compound; space group; system; functional; remark; lattice thermal conductivity along b at 300 K by the Boltzmann equation in HSE06, with one element's mass changed [W/(m K)]; lattice thermal conductivity along c at 300 K by the Boltzmann equation in HSE06, with one element's mass changed [W/(m K)]; mean lattice thermal conductivity in grains of 20 nm at 300 K by the Boltzmann equation in HSE06, with one element's mass changed [W/(m K)]
Ga2BiP; I-42d; temperature: 300, grain: 20, mass of: Bi, mass: 127.6; Boltzmann equation in the hybrid HSE06, with Bi's mass set to 127.6; k-mesh untested; 16.97; 13.78; 2.76